First-principles data

Compound	Space group	Method	Remark	Result
monoclinic Al2Ni3Co3Nb4	Pm, #6	BEEF-vdW	-	unit cell volume (Z = 1) 162.0 Å³
TaNiCuSi2	I-4m2	HSE06 hybrid DFT	-	unit cell volume 129.5 Å³; number of formula units Z 2
trigonal GaAuS2	P3m1, #156	r2SCAN+D3(BJ)	-	unit cell volume (Z = 2) 176.5 Å³
BaZn2S3	Cmc21	r2SCAN meta-GGA	-	unit cell volume 590.6 Å³; number of atoms in the cell 24
hexagonal AuCuO2	P6_3/mmc, #194	r2SCAN meta-GGA	-	unit cell volume 93.70 Å³; number of atoms in the cell 8
MoTaW4	Cmmm	EAM (force field)	-	unit cell volume (Z = 2) 193.6 Å³; volume per atom 16.13 Å³
orthorhombic CdBaO2	Pnma, #62	DFT-LDA	-	unit cell volume (Z = 4) 255.5 Å³
rhombohedral BiKSSe	R3m, #160	PET-OMAD-S (machine-learned potential)	-	unit cell volume (hexagonal axes, Z = 3) 338.1 Å³
triclinic C10H7N3	P-1, #2	rVV10	doubtful: the cell isn't fully relaxed	unit cell volume (40 atoms) 402.2 Å³; volume per atom 10.05 Å³
orthorhombic CdBa3O4	Cmmm, #65	MACE-MPA-0 (machine-learned potential)	-	unit cell volume 323.5 Å³; number of atoms in the cell 16
hexagonal GaInO3	-	B3LYP	-	unit cell volume (Z = 2) 117.9 Å³
tetragonal ordered Ba0.8Sr0.2O	I4/m, #87	rigid-ion Morse (force field)	-	unit cell volume (20 atoms) 400.6 Å³
cubic Zn4Pt3Rh	Im-3m, #229	DFT (PBE)	-	unit cell volume 229.0 Å³; number of formula units Z 2
Y2SiGe	Amm2	HSE06 hybrid DFT	-	unit cell volume 176.5 Å³; number of atoms in the cell 8
orthorhombic InLaSb2Te6	Imm2, #44	SevenNet-l3i5 (machine-learned potential)	-	unit cell volume 696.4 Å³; number of atoms in the cell 20; volume per atom 34.82 Å³
rhombohedral Cu2RbP	R-3m, #166	HSE06 hybrid DFT	-	unit cell volume (hexagonal axes, Z = 6) 659.5 Å³
tetragonal Al4Ir15	P4/mmm, #123	DFT (PBEsol)	-	unit cell volume (19 atoms) 273.9 Å³
trigonal Pt3Ge2	P-3m1, #164	DFT (PBEsol)	-	unit cell volume 83.90 Å³; number of atoms in the cell 5
Ta2NbAl3B12	P6/mmm	r2SCAN meta-GGA	-	unit cell volume (18 atoms) 159.3 Å³
body-centered cubic nickel	-	DFT-LDA	-	unit cell volume (2 atoms) 20.20 Å³
hexagonal OsScGe	P-62m, #189	r2SCAN meta-GGA	-	unit cell volume (Z = 3) 144.5 Å³
rhombohedral AuAg3Se2	R32, #155	HSE06 hybrid DFT	-	unit cell volume (hexagonal axes, 18 atoms) 406.8 Å³
rhombohedral InNa3Cl6	R-3, #148	r2SCAN+D3(BJ)-ATM	-	unit cell volume (hexagonal axes, Z = 3) 743.1 Å³
cubic Mn7Pd	Fm-3m, #225	r2SCAN meta-GGA	doubtful	unit cell volume 493.6 Å³; number of formula units Z 4
orthorhombic YLa3Zn2O8	Amm2, #38	DFT (PBEsol)	-	unit cell volume 371.0 Å³; number of atoms in the cell 28
CaLa2S4	I-42d	r2SCAN meta-GGA	-	unit cell volume (Z = 4) 660.2 Å³; volume per atom 23.58 Å³
Hf9CdSn2	P4/mmm	DFT (PBEsol)	-	unit cell volume (Z = 1) 249.1 Å³
palmierite-type strontium orthovanadate	-	r2SCAN meta-GGA	-	unit cell volume (hexagonal axes) 551.2 Å³; number of formula units Z 3
tetragonal Cu2Co2MoNb3	P4mm, #99	r2SCAN meta-GGA	-	unit cell volume (8 atoms) 114.1 Å³
CdZnS2	P3m1	Stillinger-Weber (force field)	-	unit cell volume 88.63 Å³; number of atoms in the cell 4; volume per atom 22.16 Å³
orthorhombic AlAgMg2S4	Aem2, #39	DFT (PBEsol)	-	unit cell volume (32 atoms) 692.9 Å³
KCa2Ta3O10	P4/mmm	r2SCAN meta-GGA	-	unit cell volume 228.2 Å³; number of atoms in the cell 16; volume per atom 14.26 Å³